First-principles data

Ta2NbI7 (I4/mmm, #139); r2SCAN+rVV10; cell volume V: 1398 Å³; number of atoms in the cell: 40
IrN2 (P21/c); CHGNet 0.3.0 (machine-learned potential) (remark: doubtful); cell volume V (Z = 4): 111.3 Å³; volume per atom: 9.278 Å³
MgAlPO (Cmc21); r2SCAN+rVV10; cell volume V (Z = 4): 240.5 Å³; volume per atom: 15.03 Å³
Zr2GeSbTe2 (P-4m2, #115); r2SCAN+D3(BJ); cell volume V: 138.2 Å³; number of atoms in the cell: 6; volume per atom: 23.04 Å³